{"formula": "Cu2SeO5", "sg": "C2/m, no. 12", "xc": "DFT (PBE)", "unit cell volume [Å³]": 428.1, "number of atoms in the cell": 32}
{"formula": "In2GaAs3 (indium gallium arsenide)", "sg": "I-4m2, no. 119", "xc": "DFT (PBE)", "volume of the conventional unit cell (Z = 2) [Å³]": 331.7}
{"formula": "HfPtVS6", "sg": "P312", "xc": "r²SCAN+D3(BJ)", "unit cell volume (9 atoms) [Å³]": 178.8, "volume per atom [Å³]": 19.87}
{"formula": "Mg4PdPt5", "sg": "Pmmm", "xc": "DFT (r2SCAN)", "unit cell volume [Å³]": 154.5, "number of atoms in the cell": 10}
{"formula": "CaAgCuSi2 (calcium silver copper silicide)", "sg": "I-4m2, no. 119", "xc": "DFT (LDA)", "volume of the unit cell (Z = 2) [Å³]": 167.7, "volume per atom [Å³]": 16.77}
{"formula": "Sr2ZrCl8", "sg": "P21/c", "xc": "r²SCAN+rVV10", "conventional cell volume (Z = 2) [Å³]": 616.4}
{"formula": "HfZrCrN3 (hafnium zirconium chromium nitride)", "sg": "P3m1, no. 156", "xc": "DFT (PBEsol)", "unit-cell volume [Å³]": 62.87, "number of formula units Z": 1}
{"formula": "Cu2HgGeTe2SSe", "sg": "Cm, no. 8", "xc": "MS-PBEl", "unit cell volume (16 atoms) [Å³]": 403.6}
{"formula": "Zr6MoWN12 (zirconium molybdenum tungsten nitride)", "sg": "Cm, no. 8", "xc": "DFT (PBEsol)", "unit-cell volume [Å³]": 488.3, "number of formula units Z": 2}
{"formula": "Ta3Si", "sg": "P42/n", "xc": "PET-OMAD-S (machine-learned potential)", "unit cell volume (32 atoms) [Å³]": 529.5}
{"formula": "CaTiO3 (calcium titanium oxide)", "sg": "R3m, no. 160", "xc": "SevenNet-l3i5 (machine-learned potential)", "unit cell volume (hexagonal axes) [Å³]": 179.6, "number of formula units Z": 3, "volume per atom [Å³]": 11.97}
{"formula": "Zr5Sn2Si (zirconium tin silicide)", "sg": "I4/mcm, no. 140", "xc": "DFT (r2SCAN)", "unit cell volume [Å³]": 679.0, "number of formula units Z": 4}
{"formula": "C4H16Mo4N2O14", "sg": "P-1, no. 2", "xc": "r²SCAN+U+rVV10", "conventional cell volume [Å³]": 781.6, "number of formula units Z": 2, "volume per atom [Å³]": 9.770}
{"formula": "ordered Pd4Se0.5S0.5", "sg": "P-4, no. 81", "xc": "DFT (PBEsol)", "conventional cell volume (10 atoms) [Å³]": 148.9, "volume per atom [Å³]": 14.89}
{"formula": "LiO8", "sg": "Cm", "xc": "DFT (LDA)", "unit cell volume [Å³]": 168.7, "number of formula units Z": 2}
{"formula": "NbF5 (niobium fluoride)", "sg": "C2/m, no. 12", "xc": "MACE-MPA-0 (a learned potential that was trained on PBE), at its own relaxed structure and not DFT's", "cell volume (Z = 8) [Å³]": 862.1}